DFT results

## LiSrGaN2 (C2/m)
r²SCAN+U, at the ground state's structure results
estimated EC − E_5d(Ce³⁺): 0.39 eV

## CuTaTiV (Ama2, No. 40)
HSE03 results
calculated band gap Eg: 0.00 eV

## CdCsErTe3 (Cmcm, No. 63)
r²SCAN+rVV10 results
mass per unit volume: 6.04 g/cm³
energy above the lowest-energy combination of other phases: -20 meV atom⁻¹
observed: density = 6.016 g/cm³ (orthorhombic, X-ray density)

## Sr2MgSb2 (Cmc21), -2.4% uniaxial strain along [001], other dimensions held
DFT (r2SCAN) results
lowest zone-center optical phonon frequency (negative if imaginary): 62.08 cm^-1

## Br6CaRb4 (R-3c, No. 167)
r²SCAN+rVV10 results
average Bader volume per Rb atom: 28.7 Å³
average Bader volume per Ca atom: 13.5 Å³
average Bader volume per Br atom: 43.1 Å³

## Au2Cs2P2S6 (C2/m, No. 12)
r²SCAN+rVV10 results
energy above hull (E_hull): 0.0 meV atom⁻¹
cohesive energy per atom: 3.62 eV atom⁻¹
mass per unit volume: 4.67 g/cm³
formation energy with SOC: -0.722 eV atom⁻¹

## FeRbSe3Ta (P21/m, No. 11)
DFT (r2SCAN) results
principal component of the electric field gradient at the rubidium site: -5.26 ×10²¹ V/m²
ηQ(Rb): 0.37
magnitude of e²qQ/h at the Rb site: 17.0 MHz
highest ν_NQR(Rb): 8.68 MHz
principal component of the electric field gradient at the iron site: -1.69 ×10²¹ V/m²
ηQ(Fe): 0.53

## Ba3Mg4Pd4 (Immm)
DFT (r2SCAN) results
cell volume per atom: 25.4 Å^3/atom

## SnTe8Ti4 (R-3m, No. 166)
DFT (r2SCAN) results
magnetic transition temperature (MFA): 288 K
paramagnetic Curie–Weiss temperature: 286 K
magnon band width: 406 meV

## RhCo3C (Pm-3m)
SCAN+rVV10 results
electronic density of states near the Fermi level (within about 0.2 eV): 0.763 states/eV per atom
spin polarization near the Fermi level: -64.55 %
largest single-site spin moment (m_max): 1.830 μ_B

## AgAuO2 (C2/m, No. 12)
r²SCAN+rVV10 results
energy above hull (E_hull): 51 meV atom⁻¹
cohesive energy per atom: 3.36 eV atom⁻¹
mass per unit volume: 9.78 g/cm³
formation energy with SOC: -0.211 eV atom⁻¹

## Cs2PbF5 (Immm)
DFT (r2SCAN) results
interband contribution to ε2 at 0.5 eV: 0.00
interband contribution to ε2 at 0.75 eV: 0.00
interband contribution to ε2 at 1 eV: 0.00
interband contribution to ε2 at 1.25 eV: 0.00
interband contribution to ε2 at 1.5 eV: 0.00
interband contribution to ε2 at 2 eV: 0.00

## Cs3InO3 (C2/m, No. 12)
r²SCAN+rVV10 results
VB1–VB2 splitting: 0.00 eV

## H6K2MnO6 (R-3, No. 148)
hybrid DFT (HSE06) results
maximum absolute local magnetic moment on Mn (atomic-sphere integration): 2.69 μ_B

## anti-Ruddlesden–Popper Ca4As2O (I4/mmm)
HSE06+SOC results
intrinsic a-axis conductivity per unit relaxation time (σa/τ) at T = 900 K: 5.1e-05 ×10¹⁸ per Ω m s
undoped electrical conductivity over relaxation time along the c axis at 900 K: 2.1e-05 ×10¹⁸ per Ω m s

## Th2OsZn (P21/m)
DFT (r2SCAN) results
principal component of the electric field gradient at the zinc site: 4.72 ×10²¹ V/m²
ηQ(Zn): 0.71
magnitude of e²qQ/h at the Zn site: 13.9 MHz
highest ν_NQR(Zn): 3.86 MHz